Computed values

Cu2SiSe3 (Cc); r²SCAN shifted to the HSE06 gap; refractive index at long wavelengths 2.99; electronic permittivity 8.93; refractive index at 589 nm 3.48; birefringence at long wavelengths 0.133; birefringence at 589 nm 0.373; onset of direct absorption at 1 per μm 1.48 eV
SrRhF6 (Fm-3m); r²SCAN shifted to the HSE06 gap; refractive index at long wavelengths 1.48; electronic permittivity 2.19; refractive index at 589 nm 1.50; onset of direct absorption at 1 per μm 3.55 eV; computed onset above band gap 1.21 eV; onset of direct absorption at 10 per μm 3.59 eV
vacancy-ordered double perovskite Cs2SnBr6 (Fm-3m); r²SCAN+rVV10 shifted to the HSE06 gap; refractive index at long wavelengths 1.89; electronic permittivity 3.58; refractive index at 589 nm 1.96; onset of direct absorption at 1 per μm 2.77 eV; computed onset above band gap 0.41 eV; onset of direct absorption at 10 per μm 3.68 eV
Li2LaAlO4 (I-42m); r²SCAN shifted to the HSE06 gap; refractive index at long wavelengths 1.81; electronic permittivity 3.28; refractive index at 589 nm 1.84; birefringence at long wavelengths 0.030; birefringence at 589 nm 0.033; Abbe number 50
Th3As4 (I-43d); r²SCAN+rVV10 shifted to the HSE06 gap; refractive index at long wavelengths 4.38; electronic permittivity 19.2; refractive index at 589 nm 3.95; onset of direct absorption at 1 per μm 0.84 eV; computed onset above band gap 0.25 eV; onset of direct absorption at 10 per μm 1.21 eV
Rb2PdMoS4 (Fddd); r²SCAN+rVV10 shifted to the HSE06 gap; refractive index at long wavelengths 2.57; electronic permittivity 6.61; refractive index at 589 nm 2.91; birefringence at long wavelengths 0.421; birefringence at 589 nm 1.163; onset of direct absorption at 1 per μm 1.58 eV
K2PbMnCl6 (C2/m); r²SCAN+U+rVV10 shifted to the HSE06 gap; refractive index at long wavelengths 1.81; electronic permittivity 3.29; refractive index at 589 nm 1.86; birefringence at long wavelengths 0.027; birefringence at 589 nm 0.030; Abbe number 25
CdNi(TeO3)2 (P1); r²SCAN+U shifted to the HSE06 gap; refractive index at long wavelengths 2.16; electronic permittivity 4.65; refractive index at 589 nm 2.23; birefringence at long wavelengths 0.083; birefringence at 589 nm 0.101; Abbe number 21